Simulation summary

| compound | symmetry | system | experimental value | functional | remark | result |
|---|---|---|---|---|---|---|
| CrVO3 | P1 | - | - | r²SCAN+U | - | largest spin moment within a sphere 2.41 μB |
| monoclinic Cs3CeEr2S6 | C2/m | - | - | r²SCAN+rVV10 | - | mean electron mass 0.53 electron masses |
| Sc4Pd2ZnAl | R-3m | - | - | r2SCAN meta-GGA | - | resistivity times mean free path along worst axis 13.2 ×10⁻¹⁶ Ω m² |
| hexagonal Rb2GeSi3O9 | P63/m | at 300 K | - | r2SCAN meta-GGA | - | lattice thermal conductivity 4.1 W/(m K); isotopically pure lattice thermal conductivity 4.2 W/(m K); lattice thermal conductivity in 100 nm grains 3.1 W/(m K); lattice thermal diffusivity 1.9 mm²/s; isochoric heat capacity 2.13 MJ/(m³ K); heat capacity weighted anharmonic linewidth percent of frequency 1.7 |
| tetragonal BaMnFeAs2 | I-4m2 | Cd_{Mn}, 1 in 5 | - | MACE-MPA-0 (machine-learned potential) | - | substitution energy 1.23 eV |
| hexagonal LaNiAs | P-6m2 | - | - | r2SCAN meta-GGA | - | mean interband ε2 from 800 to 2500 nm 17 |
| Yb2UTaO6 | C2/m | - | - | r²SCAN+U | - | energy of formation -3.19 eV per atom |
| body-centered tetragonal Sn | I4/mmm | - | bulk modulus 56.65 GPa (body-centered tetragonal, high-pressure phase, extrapolated to zero pressure, diamond anvil XRD) | DFT (PBEsol) | - | bulk modulus 55 GPa |
| C14H8Br2 | C2/c | - | - | r²SCAN+rVV10 | - | energy of formation 0.04 eV per atom |
| monoclinic Cs2RbNpBr6 | P21/c | - | - | r²SCAN+rVV10 | - | electron density of states mass 17 m_e; effective density of conduction states at 300 K 1.8e+21 per cm³; distance to the next conduction band of its spin 0.00 eV; distance to the conduction bottom of the other spin 0.78 eV; hole density of states mass 13 m_e; effective density of valence states at 300 K 1.2e+21 per cm³ |
| orthorhombic K2NaCdBr5 | Cmc21 | - | - | r²SCAN+rVV10 | - | mean Bader charge (K) 0.85 e; mean Bader charge (Na) 0.87 e; mean Bader charge (Cd) 1.04 e; mean Bader charge (Br) -0.72 e |
| TbPtSb | F-43m | interstitial H | - | r²SCAN with HSE06 band edges | 4f levels left out | transition level above valence band (+1/-1) 0.25 eV; transition level below conduction band (+1/-1) 0.56 eV |
| Ag(111)/CuAlO2(01−12) | - | - | - | r²SCAN+rVV10 | this method failed a lab check: a work of adhesion's change between two substrates | work of separation 0.87 J/m²; work of adhesion (at most twice the metal's surface energy) 0.87 J/m²; contact angle 107 degrees |
| orthorhombic CdZn3Te3Se | Pmm2 | - | - | r2SCAN meta-GGA | - | calculated band gap 1.21 eV |
| orthorhombic AgSn2Se3 | Immm | - | - | r2SCAN meta-GGA | - | states at Fermi level with spin-orbit coupling 0.35 per eV per atom |
| monoclinic KPO3NH3 | P21/c | at 300 K | - | r2SCAN meta-GGA | - | lattice thermal conductivity (a) 2.1 W/(m K); lattice thermal conductivity (b) 1.4 W/(m K) |
| PdGeSb2S6 | R-3m | - | - | r²SCAN+rVV10 | - | net moment 0.00 μB per atom |
| orthorhombic NaLi2IBr2 | Cmc21 | - | - | r²SCAN+rVV10 | - | electron mass (along b) 0.37 m_e; electron mass (along c) 0.38 m_e; electron mass (along a) 0.40 m_e |
| monoclinic Ag2SnSb | C2/m | - | - | r2SCAN meta-GGA | - | colour CIELAB (L*) 85; colour CIELAB (a*) 1; colour CIELAB (b*) 2; colour CIELAB (C*) 2 |
| orthorhombic MgRhPd14 | Amm2 | - | - | r2SCAN meta-GGA | - | magnetisation 0.29 T; spin polarisation at Fermi level -57 % |
| tetragonal La4ZrTi3Si4 | I-42m | - | - | TPSS | - | density of states within about 0.4 eV of the Fermi level 1.224 states/eV per atom |
| Sc2NiGeSi | C2/m | (001) surface, ending in Sc over Ge | - | r2SCAN meta-GGA | - | surface energy 1.29 J/m² |
| orthorhombic V2CoIn | Immm | - | - | r2SCAN meta-GGA | - | energy of formation 0.10 eV per atom |
| ZnMg3 | P-6m2 | - | - | HSE06 hybrid DFT | without LO-TO splitting | top optical phonon 245 cm⁻¹ |
| tetragonal CaTiNbIr2 | I-4m2 | - | - | r2SCAN meta-GGA | - | interband ε2 (3 eV) 11; interband ε2 (5 eV) 15 |
| hexagonal MgRhSn | P-62m | - | - | r2SCAN meta-GGA | - | permittivity at 633 nm (ε1) -6.2; permittivity at 633 nm (ε2) 15 |
| rhombohedral In3Ga4P6As | R3m | +3% biaxial strain in the (0001) plane | - | r2SCAN meta-GGA | - | mean electron mass 0.10 electron masses |
| trigonal Rb9Au3O2 | P-3m1 | - | - | r2SCAN meta-GGA | - | nearest neighbours (Rb–O) 2.60 Å; nearest neighbours (Rb–Au) 3.86 Å |
| (401) monoclinic Pr2Ni surface | C2/m | no spin | - | r2SCAN meta-GGA | - | surface energy 0.83 J/m² |
| Cs2OsBrCl5 | I4mm | - | - | r²SCAN+rVV10 | - | nearest neighbours (Os–Cl) 2.34 Å; nearest neighbours (Os–Br) 2.50 Å; nearest neighbours (Cs–Cl) 3.61 Å |
| hexagonal Y3CuGeS7 | P63 | Zr_{Y} | - | r²SCAN with HSE06 band edges | - | zero phonon line (hole capture at charge 0) 2.07 eV; relaxation energy (hole capture at charge 0) 0.30 eV; mean phonon energy (hole capture at charge 0) 28 meV; lower bound on the Huang Rhys factor (hole capture at charge 0) 10.7; classical barrier to nonradiative capture (hole capture at charge 0) 2.60 eV; emission peak if radiative (hole capture at charge 0) 1.77 eV |
| tetragonal YCo9Si4 | I4/mcm | - | - | r2SCAN meta-GGA | - | volume 12.1 Å³ per atom |